formula, symmetry, method, result
Li₂CdSnBr₆, No. 146, vdW-DF3-opt1, cell volume V (hexagonal axes) 796.5 Å³; number of atoms in the cell 30
MgMnIn₄Se₅S₃, No. 1, DFT-PBEsol, cell volume V 334.7 Å³; number of atoms in the cell 14
ordered Cs₀.₅Li₀.₅Cl, No. 15, DFT-PBE, cell volume V 504.3 Å³; number of atoms in the cell 16
(SOF₃)(PF₆), No. 62, HSE06+D3, cell volume V (48 atoms) 631.7 Å³; volume per atom 13.16 Å³